We ran r2SCAN+rVV10 on SnSe (P21/m) and found that its second-order elastic constant C44 is 16.5 GPa, its second-order elastic constant C55 is 16.5 GPa, its second-order elastic constant C66 is 39.1 GPa, its second-order elastic constant C15 is -4.0 GPa, its second-order elastic constant C25 is -1.1 GPa and its second-order elastic constant C35 is -1.4 GPa.
When PrPm5N6 (C2/m) is calculated with DFT-r2SCAN, the ΔEf is -1.6 eV/atom.
When cubic molybdenum dinitride (MoN₂) (Fd-3m, cubic) is calculated with DFT-HSE06, the wavenumber of the lowest-lying optical phonon at the Brillouin zone centre (negative if imaginary) is 66.41 cm⁻¹.
We ran DFT-r2SCAN on rhombohedral Ba₆SnNb₄O₁₈ (R-3m, rhombohedral) and found that its bulk modulus under hydrostatic loading is 126 GPa.
When a film of cubic ZnS(110) on rhombohedral NaHoS₂(0001), fit 4 is calculated with r2SCAN+rVV10, the work of separation is 0.244 J m-2, the minimum interfacial distance is 2.72 Å and the interface dipole is 0.495 eV.
We ran HSE06+D3 on trigonal Bi₃GaAl₂Mo₂Se₁₃ (P312, trigonal) and found that its atomic volume is 24 Å³ per atom.
We ran r2SCAN+rVV10 on the neutral C interstitial (Cᵢ) in monoclinic LaScNi₂Sn₂ (C2/m, monoclinic) (pure-element reservoirs, 24-atom supercell) and found that its energy of formation is 1.6 eV.
We ran DFT-r2SCAN on Ta4Ni2N (Fd-3m) and found that its R at λ = 450 nm is 49 %, its R at λ = 550 nm is 50 %, its R at λ = 633 nm is 53 % and its R at λ = 650 nm is 52 %.
We ran r2SCAN with spin–orbit coupling on trigonal Y₆Ge₃S₁₄ (P3, trigonal) (remark: The undoped crystal's own electrons and holes change the coefficient by 10 μV/K or more up to 10¹⁸ per cm³ at 900 K, and the second set's often at heavier doping and lower temperature too. Those values hang on the gap, and on giving electrons and holes the same relaxation time. r2SCAN usually makes a gap too narrow. HSE06 gives these bands a gap of 1.98 eV; The holes are so heavy that they may hop rather than move in bands, which the calculation assumes) and found that its Seebeck coefficient S of the undoped material at 900 K is -634 μV K⁻¹.
We ran AMSET in r2SCAN with spin-orbit coupling on monoclinic Lu₆Y₄Te₁₅ (C2/m, monoclinic) (temperature: 300, carriers: electrons, doping: 19) and found that its electron mobility at room temperature (AMSET) is 35 cm² V⁻¹ s⁻¹, its thermoelectric power from AMSET for 10¹⁹ electrons/cm³ at room temperature is -317 μV K⁻¹ and its n-type PF_max at room temperature calculated with AMSET is 16.9 μW/(cm K²).
When tetragonal NbV₅Ir₂ (P-4m2, tetragonal) is calculated with DFT-r2SCAN, the real dielectric function ε1(633 nm) is -4.9 and the Im(ε) at 633 nm is 41.
When monoclinic Bi₄B₆O₁₅ (C2/c, monoclinic) is calculated with DFT-r2SCAN, the atomic volume is 10 Å³ per atom.
When tetragonal Rh₄Zn₃Bi (I4/mmm, tetragonal) is calculated with PET-MAD-S 1.6 (machine-learned potential), the atomic volume is 15 Å³ per atom.
When AgCo2GaF8 (C2/m) is calculated with r2SCAN+U, the ρ_calc is 4.92 g/cm3.
We ran DFT-r2SCAN on orthorhombic Fr₂KTl₃Cl₆ (Amm2, orthorhombic) and found that its ΔEf is -1.7 eV/atom.
When monoclinic TcOsSb₄ (P2/m, monoclinic) (double counting: fixed, kelvin: 300) is calculated with PBEsol+DMFT at 300 K with a fixed double counting, the DMFT magnetic-ion character of the band-edge states (lesser of the two edge values, 0 if there is no gap or a broad band defines it) is 0.00 %.
When Na2LiIrO4 (P2/m) is calculated with DFT-r2SCAN, the net magnetization is 0.0 μB per atom.
When tetragonal ZnHgSi₂P₄ (I-4, tetragonal) is calculated with HISS (remark: doubtful), the electron effective mass is 0.36 m₀.
When Co6CuAu (P2/m) is calculated with PET-OMat-S (machine-learned potential) (remark: without LO-TO splitting), the top zone-centre optical mode is 277 cm⁻¹.
When the phosphorene/SnS₂ vdW heterojunction is calculated with HSE06 with r2SCAN's spin-orbit shift (remark: unreliable, as it has next to no gap), the theoretical bandgap of SnS₂ is 2.46 eV and the theoretical bandgap of phosphorene is 1.55 eV.
We ran DFT-r2SCAN on cubic VGe (P2₁3, cubic) and found that its R at λ = 450 nm is 49 %, its R at λ = 550 nm is 51 %, its R at λ = 633 nm is 48 % and its R at λ = 650 nm is 49 %.
When monoclinic Nb₃O₇F (Cm, monoclinic) (T/K = 600) is calculated with DFT-r2SCAN, the lattice contribution to the thermal conductivity parallel to a is 3.7 W m⁻¹ K⁻¹, the lattice thermal conductivity along the b axis is 4.0 W m⁻¹ K⁻¹ and the lattice part of the thermal conductivity along c is 4.7 W m⁻¹ K⁻¹.
We ran r2SCAN+U on KFeCl3 (Pnma) and found that its mean Bader effective charge QB of K is 0.87 e, its mean Bader effective charge QB of Fe is 1.36 e and its mean Bader effective charge QB of Cl is -0.74 e.
When cubic RuSi(100) deposited on trigonal SrMg₂Bi₂(10-11) is calculated with r2SCAN+rVV10 with HSE06 band edges, the Ev(RuSi) - Ev(SrMg₂Bi₂) is -0.53 eV and the Ec(RuSi) - Ec(SrMg₂Bi₂) is -0.40 eV.
When tetragonal Fe₃RuPt₁₂ (P4/mmm, tetragonal) is calculated with DFT-r2SCAN, the modulus of the Fe atomic spin moment with SO coupling is 3.57 Bohr magnetons and the modulus of the Ru atomic spin moment with SO coupling is 1.71 Bohr magnetons.
We ran DFT-r2SCAN on orthorhombic TiTaB₃ (Cmcm, orthorhombic) and found that its real dielectric function ε1(633 nm) is 1.6 and its Im(ε) at 633 nm is 21.
We ran DFT-r2SCAN on Hf2NbFe5B2 (P4/mbm) and found that its shortest Fe–B distance is 2.10 Å, its shortest Nb–Fe distance is 2.55 Å and its shortest Hf–B distance is 2.56 Å.
We ran DFT-r2SCAN on tetragonal Ir₂FeGa (I4/mmm, tetragonal) and found that its bare intraband plasma frequency ħω_p is 4.67 eV, its minimum unscreened plasma energy over polarizations is 4.37 eV, its lowest plasmon energy is 20.39 eV, its solar absorptivity of the opaque material is 47 %, its daylight transmittance of a 10 nm film is 16 % and its width of the energy range where the principal components of Re ε differ in sign is 0.00 eV.
We ran DFT-r2SCAN on CaLaAuSi3 (P6/mmm) and found that its theoretical band-gap energy is 0.0 eV.
When monoclinic WSiO₅ (C2/c, monoclinic) is calculated with DFT-HSE06, the theoretical band-gap energy is 3.9 eV.
We ran DFT-HSE06 on a Cu vacancy defect (Vac_Cu) in monoclinic CuPt₂S₄ (P2/m, monoclinic) and found that its (−/0) defect level above the top of the valence band is 0.03 eV and its (−/0) defect level below the bottom of the conduction band is 0.87 eV.
We ran r2SCAN with the coupling to phonons on orthorhombic SrLaGa₃ (Cmcm, orthorhombic) (spin-orbit: if heavy) and found that its linear specific heat coefficient γel (r2SCAN, incl. any SOC correction) is 14.04 mJ/(mol K²).